Computed values

Calculations on AgCu₂MnSe₄ in P1 with PBEsol yield a unit cell volume of 336.5 Å³ and a number of atoms in the cell of 16.